{"compound": "NaGdSe₂", "space_group": "R-3m, rhombohedral", "method": "r²SCAN+rVV10", "in-plane (ab) hole effective mass [mₑ]": 0.88, "hole effective mass along [001] [mₑ]": 1.5}
{"compound": "SrPdRuO₆", "space_group": "P312, trigonal", "method": "r²SCAN", "remark": "has imaginary modes; may be too low, without LO-TO splitting", "phonon cutoff frequency [cm-1]": 682}
{"compound": "Ca₂MgNi₂", "space_group": "Immm, orthorhombic", "method": "r²SCAN", "computed band gap [eV]": 0.00}
{"compound": "MgAg4Zn3", "space_group": "Pmm2", "method": "r²SCAN", "reflectance dip wavelength [nm]": 470, "R at the reflectance dip [%]": 64}
{"compound": "amorphous 77.3SnO₂·17.8In₂O₃·4.9Ga₂O₃", "method": "r²SCAN+rVV10", "remark": "a learned potential made the glass", "harmonic vibrational heat capacity per unit mass at 500 K [J g⁻¹ K⁻¹]": 0.440, "harmonic vibrational heat capacity per unit mass at 600 K [J g⁻¹ K⁻¹]": 0.455}
{"compound": "Mg₂AgAuAs₂", "space_group": "Pm, monoclinic", "method": "r²SCAN", "E_f [eV per atom]": -0.35}
{"compound": "RbBeSb", "space_group": "P-6m2", "method": "AM05", "second-order elastic constant C13 [GPa]": 5.41, "second-order elastic constant C33 [GPa]": 48.62, "second-order elastic constant C44 [GPa]": 13.00, "Voigt-Reuss-Hill Poisson ratio ν_VRH": 0.207, "speed of sound (longitudinal, polycrystalline) [km/s]": 3.850, "aggregate shear-wave velocity VS [km/s]": 2.340}
{"compound": "BiInS3", "space_group": "P21/m", "system": "Er on Bi's site", "method": "r²SCAN+rVV10 with HSE06 band edges", "remark": "further charges may be stable; 4f levels left out", "charge-state transition level (2+/0) referenced to the VBM [eV]": 0.14, "charge-state transition level (2+/0) under the CBM [eV]": 1.83}
{"compound": "AlPO4", "space_group": "P21", "system": "holes", "method": "r²SCAN + SOC", "Seebeck coefficient α for a doping density of 1e+18/cm³ at 900 K [μV/K]": 826, "Seebeck coefficient α for a doping density of 1e+19/cm³ at 900 K [μV/K]": 628, "Seebeck coefficient α for a doping density of 1e+20/cm³ at 900 K [μV/K]": 430, "Seebeck coefficient α for a doping density of 1e+21/cm³ at 900 K [μV/K]": 233}
{"compound": "TbSnGe", "space_group": "Cmcm, orthorhombic", "method": "r²SCAN", "a-axis resistivity at 300 K [μΩ cm]": 18, "ρb(300 K) [μΩ cm]": 54, "c-axis resistivity at 300 K [μΩ cm]": 12}
{"compound": "BaLaCrO4", "space_group": "I4mm", "method": "r²SCAN+U and HSE06", "ε∞": 4.54, "ionic dielectric constant": 19.5, "RI": 2.13, "birefringence magnitude": 0.053, "R (below Eg)": 0.130, "electronic polarisability [Å³ per formula unit]": 12.8}
{"compound": "YFe₄Sn₆", "space_group": "I-42m, tetragonal", "method": "r²SCAN", "E_f [eV per atom]": -0.02}
{"compound": "Au₉Zn₄", "space_group": "I4/m, tetragonal", "method": "r²SCAN", "mean Bader atomic volume of gold [Å^3]": 18.8, "mean Bader atomic volume of zinc [Å^3]": 11.2}
{"compound": "CaMg(AsO4)F", "space_group": "C2/c", "system": "O vacancy, site 8f at 0.18 0.44 0.92, in the growth that favours it most", "method": "r²SCAN with HSE06 band edges", "remark": "further charges may be stable", "formation energy E_f of the defect with charge +2 for a Fermi level at the top of the valence band [eV]": -4.67, "formation energy E_f of the defect with charge +1 for a Fermi level at the top of the valence band [eV]": -1.54, "formation energy E_f of the defect with charge 0 for a Fermi level at the top of the valence band [eV]": 0.67}
{"compound": "MgZnO2", "space_group": "Pnma", "method": "r²SCAN+rVV10", "E_f [eV per atom]": -2.25}
{"compound": "Sr₃LaP₃", "space_group": "P2₁3, cubic", "system": "positive charge carriers (holes)", "method": "HSE06 + SOC", "maximum PF/τ at 300 K with a Seebeck coefficient of at least 100 μV/K in magnitude [×10¹⁰ W/(m K² s)]": 5.9}
{"compound": "VS", "space_group": "P6₃/mmc, hexagonal", "method": "r²SCAN", "site magnetic moment (max.) [μB]": 2.22, "saturation magnetisation μ_0M_s [T]": 0.00, "ferromagnetic stabilization energy relative to the lowest competing magnetic order [meV per magnetic atom]": -353}
{"compound": "WMo₂Br₁₂", "space_group": "P-31m, trigonal", "method": "r²SCAN+U+rVV10", "computed band gap [eV]": 1.28}
{"compound": "SrNiP", "space_group": "P2₁3, cubic", "method": "r²SCAN", "optical reflectivity R at 450 nm [%]": 43, "optical reflectivity R at 550 nm [%]": 41, "optical reflectivity R at 633 nm [%]": 46, "optical reflectivity R at 650 nm [%]": 49}
{"compound": "Ni₆GeSb", "space_group": "Pmm2, orthorhombic", "method": "r²SCAN", "absorption cross section per particle volume (C_abs/V) for a small sphere immersed in water, 400 to 700 nm [μm²/μm³]": 24, "absorption cross section per particle volume (C_abs/V) for a small sphere immersed in water, 700 to 1350 nm [μm²/μm³]": 5.6}
{"compound": "C₂₂H₁₆Cl₄CuS₁₈", "space_group": "P-1, triclinic", "method": "HSE", "computed minimum direct energy gap [eV]": 0.83}
{"compound": "CoSi(110) (P2₁3) deposited on Te(10-10) (P3₁21)", "method": "r²SCAN+rVV10", "minimum atom–atom distance between film and substrate [angstrom]": 2.49, "interface dipole potential step ΔV [eV]": 0.231}
{"compound": "Li3SbSe2S2", "space_group": "Fmm2", "method": "HSE", "computed band gap [eV]": 2.68}
{"compound": "Rb₂Be₃Se₄", "space_group": "Ibam, orthorhombic", "method": "r²SCAN shifted to the HSE06 gap", "na(589 nm)": 2.23, "nb(589 nm)": 2.23, "refractive index nc at 589 nm": 2.17}
{"compound": "CaZrGe2O7", "space_group": "C2", "method": "r²SCAN", "electric field gradient Vzz at Ca [×10²¹ V/m²]": 5.33, "(Vxx − Vyy)/Vzz at the Ca site": 0.58, "absolute value of the nuclear quadrupole coupling constant of calcium [MHz]": 5.26, "highest pure quadrupole resonance frequency of calcium [MHz]": 1.09, "electric field gradient Vzz at Zr [×10²¹ V/m²]": -6.18, "(Vxx − Vyy)/Vzz at the Zr site": 0.73}
{"compound": "Li₆Ca₂SnS₆", "space_group": "R-3, rhombohedral", "method": "HSE06 with spin-orbit coupling where it matters, averaged at 300 K, over all directions", "avg. mh* at the HSE06 level [mₑ]": 3.03}
{"compound": "Cs₂TlMg₂F₇", "space_group": "I4/mmm, tetragonal", "method": "r²SCAN", "nearest-neighbour Mg–F distance [angstrom]": 1.98, "nearest-neighbour Tl–F distance [angstrom]": 2.90, "nearest-neighbour Cs–F distance [angstrom]": 2.94}
{"compound": "amorphous Sc2O3", "system": "interstitial H, mean over sites", "method": "HSE", "remark": "this method failed its lab check; a learned potential made the glass", "effective correlation energy U_eff at q = 0 [eV]": -2.68}
{"compound": "Au₃Ga₃Se₄Te₂", "system": "2D sheet", "method": "r²SCAN", "electronic DOS in a window of about ±0.2 eV centered on the Fermi energy [states/eV per atom]": 0.230}
{"compound": "Mg₂HfTiN₄", "space_group": "P2/m, monoclinic", "method": "r²SCAN + SOC", "remark": "The undoped crystal's own electrons and holes change the coefficient by 10 μV/K or more up to 10¹⁸ per cm³ at 900 K, and the second set's often at heavier doping and lower temperature too. Those values hang on the gap, and on giving electrons and holes the same relaxation time. r2SCAN usually makes a gap too narrow. HSE06 gives these bands a gap of 1.54 eV", "intrinsic conductivity per unit relaxation time (σ/τ) at T = 600 K [×10¹⁸ per Ω m s]": 0.0011, "intrinsic conductivity per unit relaxation time (σ/τ) at T = 900 K [×10¹⁸ per Ω m s]": 0.043}
{"compound": "YAgSb2", "space_group": "P4/nmm", "method": "r²SCAN", "λe-ph": 0.34, "proportion of the total e-ph coupling strength λ carried by the three lowest-lying branches [%]": 13, "superconducting critical temperature Tc [K]": 0.00, "anisotropic Tc [K]": 0.17, "γ (with electron-phonon mass enhancement) [mJ/(K² mol of formula units)]": 3.9, "spin-summed Fermi-level DOS [per eV per atom]": 0.31}
{"compound": "Sc₃In", "space_group": "Pm-3m, cubic", "system": "isolated Mn impurity", "method": "r²SCAN", "remark": "it replaces In", "solution energy E_sol at solute saturation [eV]": 0.30, "ΔV on adding the solute [Å³ per solute atom]": -4.2, "solute magnetic moment [μB]": -4.3}